{"formula": "C7H14ClNS2Sn", "sg": "P-1", "xc": "r²SCAN+rVV10", "unit cell volume (52 atoms) [Å³]": 567.3}